In3W2Se7 (P-6) by r2SCAN+rVV10 → unit-cell volume 614.9 Å³, number of formula units Z 2
ZrSe2I2 (P-1) by BEEF-vdW → unit-cell volume 357.8 Å³, number of atoms in the cell 10, volume per atom 35.78 Å³
Ho3GeSi4 (P-62c) by DFT-r2SCAN → unit-cell volume (Z = 2) 316.6 Å³, volume per atom 19.79 Å³
ScHBr2 (P63/mmc) by r2SCAN+D3(BJ) → unit-cell volume 154.0 Å³, number of atoms in the cell 8
NbTe3 (P21/m) by r2SCAN+rVV10 → unit-cell volume (8 atoms) 218.9 Å³, volume per atom 27.36 Å³
MoN2 (P-6m2) by B1WC → unit-cell volume (Z = 1) 27.60 Å³
Pb2HfTiO6 (Imm2) by HISS+SOC → unit-cell volume 277.9 Å³, number of formula units Z 2, volume per atom 13.90 Å³
Al3Pb (Pm-3m) by LAK → unit-cell volume (4 atoms) 85.37 Å³, volume per atom 21.34 Å³
GeSi2 (I41/amd) by GFN1-xTB (tight binding) → unit-cell volume 273.6 Å³, number of atoms in the cell 12
GeIn2STe3 (R3m) by rev-vdW-DF2 → unit-cell volume (hexagonal axes, Z = 3) 583.6 Å³, volume per atom 27.79 Å³
BaCaHf2O6 (Amm2) by rSCAN → unit-cell volume 279.6 Å³, number of formula units Z 2
Nb4V2CuAu3 (Amm2) by PET-OMAD-S (machine-learned potential) → unit-cell volume (20 atoms) 318.0 Å³